Computed values

Nb4SiSe8 (space group #186) was studied in r2SCAN+rVV10, where its cell volume V (26 atoms) equals 543.4 Å³. Within DFT-r2SCAN, Hf2BC (space group #63) is found to have a cell volume V of 205.4 Å³ and a number of formula units Z of 4. NaCuSe (space group P63/mmc) was studied in r2SCAN+rVV10, where its cell volume V (Z = 2) equals 116.7 Å³. corundum-type gallium oxide was studied in DFT-PBE, where its cell volume V (hexagonal axes) equals 305.5 Å³ and its number of formula units Z equals 6. InAlO3 (space group #194) was studied in r2SCAN+rVV10, where its cell volume V equals 108.0 Å³ and its number of formula units Z equals 2. Within DFT-r2SCAN, Mo4N2H (space group #119) is found to have a cell volume V (Z = 2) of 147.4 Å³. Within DFT-r2SCAN, Cd2OS (space group Cmc21) is found to have a cell volume V (16 atoms) of 304.0 Å³ and a volume per atom of 19.00 Å³. Within DFT-r2SCAN, Li4CoRuO6 (space group #5) is found to have a cell volume V of 202.8 Å³, a number of formula units Z of 2 and a volume per atom of 8.450 Å³.